First-principles data

| Compound | Symmetry | Case | Functional | Result |
|---|---|---|---|---|
| SrHfV₂O₈ | C2/m | - | r²SCAN | static dielectric constant 13.9 |
| CdSn₀.₇₅Ge₀.₂₅As₂ | I4̄2d | substitutionally disordered alloy | r2SCAN+rVV10 | formation energy -0.17 eV per atom |